DFT results

* GaB$_4$P$_4$Sb [Imm2, No. 44]: DFT (PBEsol) minimum optical phonon frequency ω$_{min}$ at the Γ point (imaginary modes negative) 98.27 cm⁻¹, linear CTE α$_{avg}$ (300 K) 3.014 10⁻⁶/K, average Grüneisen parameter at 300 K 0.581, constant-pressure heat capacity (Cp) at 300 K 175.6 J/(mol K), S(298.15 K) 165.7 J/(mol K)
* monoclinic ZnAs$_2$: DFT (r2SCAN) entropy of lattice vibrations at 50 K 11.7 J/(mol K), entropy of lattice vibrations at 100 K 34.8 J/(mol K), entropy of lattice vibrations at 200 K 74.1 J/(mol K), entropy of lattice vibrations at 298 K 101.1 J/(mol K), entropy of lattice vibrations at 600 K 151.5 J/(mol K), entropy of lattice vibrations at 1000 K 189.6 J/(mol K)
* VSb [Cmcm, No. 63]: r2SCAN, harmonic, at constant volume harmonic heat capacity C$_V$ at 298 K (r2SCAN) 47.0 J/(mol K)
* CoHf$_4$P [P4/mcc, No. 124]: PBEsol+DMFT γ 12.174 mJ/(mol K²)
* In$_2$IrY$_5$ [Pnma, No. 62]: DFT (r2SCAN) distance to the convex hull 0.0 meV atom⁻¹, cohesive energy E$_c$ 4.73 eV/atom, DOS at E$_F$ 0.53 per eV per atom, bare linear specific-heat coefficient γ$_b$ 10.00 mJ/(mol K²), D$_{calc}$ 6.59 g/cm^3, spin-orbit-corrected formation energy per atom -0.660 eV/atom
* Cu3Sn with Pd on 6 of 30 Cu sites and Bi on 4 of 10 Sn sites: DFT (r2SCAN) (remark: it fails the test of stability) relative volume of formation -9.99 %, heat of formation -0.0485 eV/atom, energy relative to competing phases 0.12 eV/atom
* Fe$_9$W$_2$Zr [R$\bar{3}$m, No. 166]: DFT (r2SCAN) distance to the convex hull 131 meV atom⁻¹, cohesive energy E$_c$ 5.23 eV/atom, DOS at E$_F$ 0.56 per eV per atom, bare linear specific-heat coefficient γ$_b$ 16.0 mJ/(mol K²), D$_{calc}$ 10.07 g/cm^3, spin-orbit-corrected formation energy per atom 0.078 eV/atom
* Ru$_2$TiHf$_3$ [Amm2, No. 38]: PBEsol+DMFT γ 13.992 mJ/(mol K²)
* NiFe2Te2 [Ibam]: r2SCAN+rVV10 distance to the convex hull 62 meV atom⁻¹, cohesive energy E$_c$ 4.04 eV/atom, DOS at E$_F$ 0.08 per eV per atom, bare linear specific-heat coefficient γ$_b$ 0.95 mJ/(mol K²), D$_{calc}$ 7.00 g/cm^3, spin-orbit-corrected formation energy per atom -0.081 eV/atom
* Ti$_2$HfScN$_4$ [P2/m, No. 10]: PBEsol+DMFT γ 8.184 mJ/(mol K²)
* FeTi2Si2 [C2/m], (010) surface, 3.7 Å film: PBEsol+DMFT γ 12.365 mJ/(mol K²)
* (100)-oriented MoW$_4$ surface [I4/m, No. 87], d$_{slab}$ = 10.6 Å: PBEsol+DMFT γ 8.160 mJ/(mol K²)